Calculated properties

CaCu2In3 [P6/mmm]; DFT (r2SCAN); Ca 3d partial density of states at the Fermi level per eV per Ca atom: 0.29; Cu 3d partial density of states at the Fermi level per eV per Cu atom: 0.072; In 5s partial density of states at the Fermi level per eV per In atom: 0.057; In 5p partial density of states at the Fermi level per eV per In atom: 0.29
TaNiRhIr [Pmmm]; DFT (r2SCAN); average Bader volume per Ta atom: 11.8 Å³; average Bader volume per Ni atom: 11.0 Å³; average Bader volume per Rh atom: 15.1 Å³; average Bader volume per Ir atom: 17.5 Å³
BaFe2(PO4)2 [P1]; r²SCAN+U and HSE06; maximum e33 over all directions: 0.30 C m⁻²; largest longitudinal piezoelectric modulus d: 4.0 pC/N; highest shear-mode piezoelectric charge coefficient: 9.5 pC/N; hydrostatic charge coefficient dh (absolute value): 0.6 pC/N; longitudinal g_max: 42.9 mV m/N; max. thickness-mode k²: 0.6 %
Ga3AlN2As2 [Pm], neutral aluminum on the arsenic site (Al(As)) (next to 1 Al and 3 Ga), 32-atom cell; r²SCAN+SOC; N(E) within ~0.4 eV of EF: 0.117 states/eV per atom
wurtzite AlN [P63mc], Be on Al's site next to Ca on Al's site; PBE0 (remark: the host may rearrange around Be_Al–Ca_Al(+1)); transition level ε(+/0) measured from the VBM: 1.04 eV
kravtsovite (PdAg2S); HSE06+SOC; intrinsic a-axis conductivity normalised by the relaxation time τ at room temperature: 26 ×10¹⁸ per Ω m s; intrinsic a-axis conductivity normalised by the relaxation time τ at 600 K: 25 ×10¹⁸ per Ω m s; intrinsic a-axis conductivity normalised by the relaxation time τ at 900 K: 25 ×10¹⁸ per Ω m s; intrinsic b-axis conductivity normalised by the relaxation time τ at room temperature: 50 ×10¹⁸ per Ω m s; intrinsic b-axis conductivity normalised by the relaxation time τ at 600 K: 52 ×10¹⁸ per Ω m s; intrinsic b-axis conductivity normalised by the relaxation time τ at 900 K: 56 ×10¹⁸ per Ω m s
Mg3InTe4 [I-42m]; r²SCAN+rVV10; real part ε1 of the complex permittivity for 633 nm light: 6.9; Im(ε) at 633 nm: 1.9
Tl4TeSe [P2_1/m]; r²SCAN+rVV10; mean atoms-in-molecules (AIM) charge on Tl: 0.40 e; mean atoms-in-molecules (AIM) charge on Te: -0.72 e; mean atoms-in-molecules (AIM) charge on Se: -0.89 e
Cs2MnSnS4 [Fddd]; r²SCAN+rVV10; ΔEf: -1.13 eV per atom
MAX-phase Ti2GeC; DFT (r2SCAN); 1D u_rms(Ti) at 298 K: 0.057 angstrom; 1D u_rms(Ge) at 298 K: 0.087 angstrom; 1D u_rms(C) at 298 K: 0.062 angstrom
Ba2LaNbO6 [C2/m], holes; HSE06+SOC; Seebeck coefficient (1e+18 cm⁻³ doping, 300 K): 756 μV/K; Seebeck coefficient (1e+19 cm⁻³ doping, 300 K): 558 μV/K; Seebeck coefficient (1e+20 cm⁻³ doping, 300 K): 360 μV/K; Seebeck coefficient (1e+21 cm⁻³ doping, 300 K): 166 μV/K
CaAgRhH6 [F-43m], +1.5% uniaxial strain along [001], other dimensions held; HSE06+BSE; index of refraction n at a wavelength of 589 nm accounting for electron-hole attraction: 2.467